DFT results

Calculations on trigonal MgBr2(0001) contacted by β-Mo2N(101) with r2SCAN+rVV10 with HSE06 band edges (remark: this method failed a lab check: a barrier's change between two metals on one substrate) yield an electron barrier of 1.03 eV and a hole barrier of 4.43 eV.
Calculations on P63/mmc Re(0001) on Fd-3m Lu2Sn2O7(110) with r2SCAN+rVV10 with HSE06 band edges (remark: this method failed a lab check: a barrier's change between two metals on one substrate) yield an electron barrier of 0.802 eV and a hole barrier of 3.65 eV.
With r2SCAN+rVV10 with HSE06 band edges, we obtain for orthorhombic Sr2In2O5(100) contacted by cubic TiN(100) (remark: this method failed a lab check: a barrier's change between two metals on one substrate) an electron barrier of 1.82 eV and a hole barrier of 0.473 eV.
With r2SCAN with HSE06 band edges, we obtain for the Mo2S3–3C-SiC(001) interface (remark: this method failed its lab check) an electron barrier of -0.08 eV and a hole barrier of 2.30 eV.
With r2SCAN+rVV10 with HSE06 band edges, we obtain for the interface between Cd(0001) and Sn-terminated SrSnO3(010) an electron barrier of 0.66 eV.
With r2SCAN with HSE06 band edges, we obtain for the PtGa2–Si(111) interface (remark: this method failed its lab check) an electron barrier of 0.72 eV and a hole barrier of 0.39 eV.
With r2SCAN+rVV10 with HSE06 band edges, we obtain for anti-Ruddlesden-Popper Ca4P2O(001) contacted by cubic Yb(111) (remark: this method failed a lab check: a barrier's change between two metals on one substrate) an electron barrier of 0.121 eV and a hole barrier of 1.91 eV.
Calculations on the Pd2Si–BeTe(110) interface with r2SCAN with HSE06 band edges (remark: this method failed a lab check: a barrier's change between two contacts on one III–V crystal; this method failed a lab check: a barrier's change between two nitrides or other such compounds on Si or Ge) yield an electron barrier of 1.77 eV and a hole barrier of 0.641 eV.
Calculations on trigonal BaMg2As2(0001) contacted by cubic Ir(111) with r2SCAN+rVV10 with HSE06 band edges (remark: this method failed a lab check: a barrier's change between two metals on one substrate) yield an electron barrier of 0.356 eV and a hole barrier of 1.22 eV.
Calculations on cubic AlAs(110) contacted by orthorhombic NbB(010) with r2SCAN+rVV10 with HSE06 band edges (remark: this method failed a lab check: a barrier's change between two metals on one substrate) yield an electron barrier of 0.97 eV and a hole barrier of 1.01 eV.
With r2SCAN+rVV10 with HSE06 band edges, we obtain for rhombohedral Cs2O(0001) contacted by B2 HoMg(110) (remark: this method failed a lab check: a barrier's change between two metals on one substrate; 4f levels left out) an electron barrier of 1.65 eV and a hole barrier of 0.619 eV.
With r2SCAN with HSE06 band edges, we obtain for the ZrRu2–Si(110) interface (remark: this method failed its lab check) an electron barrier of 0.37 eV and a hole barrier of 0.75 eV.
Calculations on orthorhombic TiP2S6(100) contacted by α-Al(100) with r2SCAN+rVV10 with HSE06 band edges (remark: this method failed a lab check: a barrier's change between two metals on one substrate) yield an electron barrier of 0.52 eV and a hole barrier of 1.81 eV.
With r2SCAN+rVV10 with HSE06 band edges, we obtain for the interface between Pt(111) and AlF3(01−12) an electron barrier of 2.60 eV.
With r2SCAN with HSE06 band edges, we obtain for the Be–β-Ga2O3(001) interface (remark: this method failed its lab check) an electron barrier of -0.32 eV and a hole barrier of 4.50 eV.
Calculations on trigonal SiO2(01-11) contacted by α-Ta(100) with r2SCAN+rVV10 with HSE06 band edges (remark: this method failed a lab check: a barrier's change between two metals on one substrate) yield an electron barrier of 2.57 eV and a hole barrier of 5.29 eV.